formula & symmetry & method & result \\
\hline
hexagonal BaHOCl & P6$_{3}$mc & HSE06 & conventional cell volume (8 atoms) 176.6 Å³; volume per atom 22.07 Å³ \\
tetragonal W$_{3}$Si$_{4}$ & I4/mmm & MS0 & conventional cell volume (Z = 2) 191.5 Å³ \\
tetragonal Sn$_{2}$PdAg & P4/mmm & r²SCAN & conventional cell volume 81.95 Å³; number of atoms in the cell 4 \\
rhombohedral Cu$_{3}$AgO$_{2}$ & R-3m & PBEsol & conventional cell volume (hexagonal axes, 18 atoms) 247.9 Å³ \\
tetragonal Ga$_{2}$CdGeN$_{4}$ & I-42m & PBEsol & conventional cell volume (16 atoms) 194.7 Å³ \\
tetragonal In$_{4}$Zn$_{2}$Ti$_{5}$Zr & I4mm & BEEF-vdW & conventional cell volume 448.9 Å³; number of formula units Z 2 \\
tetragonal MoWSe$_{6}$ & P4/mmm & r²SCAN & conventional cell volume 237.9 Å³; number of formula units Z 1 \\
LaGaO & P4/nmm & r²SCAN & conventional cell volume 134.9 Å³; number of atoms in the cell 6 \\